formula	space group	functional	remark	result
La₄FeSb₂S₁₀	Pbcm	r2SCAN+rVV10	-	cell volume V (68 atoms) 1523 Å³
ZrGeO₄ (zirconium orthogermanate)	I4₁/a	PBE0	-	unit cell volume (24 atoms) 249.4 Å³
D019 Mn3Ga	P63/mmc	HSE12s	doubtful	volume of the unit cell 141.4 Å³; number of atoms in the cell 8
tantalum carbide (Ta₇C₈)	Fm-3m	r2SCAN	-	volume of the unit cell 699.0 Å³; number of atoms in the cell 60
Nb₂Pt₃ intermetallic	I4/mmm	PBEsol	-	unit cell volume 162.4 Å³; number of formula units Z 2; volume per atom 16.24 Å³
ZrBe5	P6/mmm	r2SCAN+rVV10	-	unit cell volume (Z = 1) 62.22 Å³; volume per atom 10.37 Å³
hafnium tantalum niobium nitride (HfTaNb₂N₄)	P2/m	PBEsol	-	cell volume (Z = 1) 85.59 Å³
potassium iron chromium oxide (K₄FeCrO₈)	P2₁/m	r2SCAN	-	volume of the unit cell (Z = 2) 458.4 Å³
SrCd₂Br₅Cl	Cm	PBEsol	-	volume of the unit cell 573.8 Å³; number of formula units Z 2
Hf₂I₃Br₃	P-62m	r2SCAN+rVV10	-	unit-cell volume 279.5 Å³; number of formula units Z 1; volume per atom 34.94 Å³
cesium zinc fluoride (Cs₂Zn₃F₈)	C2/m	HSE06	-	volume of the unit cell 467.5 Å³; number of atoms in the cell 26
cobalt nickel germanide (Co₃NiGe₄)	C2/m	PBEsol	-	cell volume (16 atoms) 206.2 Å³; volume per atom 12.89 Å³
Fe₂Re intermetallic	P6₃/mmc	PBE	-	cell volume (Z = 4) 141.6 Å³; volume per atom 11.80 Å³
CaTiPt₂Sn intermetallic	I-4m2	PBEsol	-	conventional cell volume (Z = 2) 202.7 Å³
full-Heusler MnCo₂Al	-	PET-OMat-S (machine-learned potential)	-	cell volume (Z = 4) 183.7 Å³; volume per atom 11.48 Å³
Ge (germanium)	P4₂/mnm	HSE06	-	unit cell volume 313.5 Å³; number of atoms in the cell 12
magnesium ruthenium hydride (Mg₂RuH₆)	Fm-3m	PBEsol	-	volume of the conventional unit cell (36 atoms) 283.4 Å³
GeZrTi2O8	I-4m2	PBE	-	volume of the unit cell 288.6 Å³; number of formula units Z 2
indium silver oxide (InAgO)	P4/mmm	SevenNet-l3i5 (machine-learned potential)	-	unit cell volume 52.12 Å³; number of atoms in the cell 3; volume per atom 17.37 Å³
WAl₄ intermetallic	Cm	vdW-DF2	-	unit cell volume 507.3 Å³; number of formula units Z 6; volume per atom 16.91 Å³
MgCrO₄ (magnesium chromate(VI))	P6₃mc	r2SCAN	-	unit cell volume (Z = 2) 145.3 Å³
InGa2ScN4	P-42m	LDA	-	volume of the unit cell 102.4 Å³; number of atoms in the cell 8
cadmium indium scandium oxide (Cd₃InScO₆)	R3m	SevenNet-l3i5 (machine-learned potential)	-	cell volume (hexagonal axes, 33 atoms) 502.7 Å³
tantalum tungsten nitride (TaWN₂)	P3m1	PBE	-	volume of the conventional unit cell (Z = 4) 168.5 Å³; volume per atom 10.53 Å³
Hg₃Zn₄S₃Te₄	R3m	PBEsol	-	unit cell volume (hexagonal axes, Z = 3) 1124 Å³
Sr2TiSnO6	I4/m	PET-OMat-S+D3(BJ) (machine-learned potential)	-	unit-cell volume (Z = 2) 254.7 Å³; volume per atom 12.73 Å³
Hg4ZnS2Te3	R3m	PBEsol	-	conventional cell volume (hexagonal axes, 30 atoms) 880.8 Å³
In₂GaPAs₂	Imm2	PBE+D3(BJ)	-	volume of the conventional unit cell (Z = 2) 308.6 Å³
W2S3Se	P3m1	GFN1-xTB (tight binding)	-	unit-cell volume 104.6 Å³; number of atoms in the cell 6
niobium molybdenum cobalt silicide (Nb₃MoCo₄Si₄)	Pm	HSE06	-	cell volume 153.4 Å³; number of atoms in the cell 12
barium zinc oxide (Ba₃ZnO₄)	R-3c	r2SCAN	-	conventional cell volume (hexagonal axes, 48 atoms) 895.2 Å³
Cd₃Br₂Cl₄	P-1	PBE+D3(BJ)	-	volume of the conventional unit cell 239.8 Å³; number of formula units Z 1; volume per atom 26.64 Å³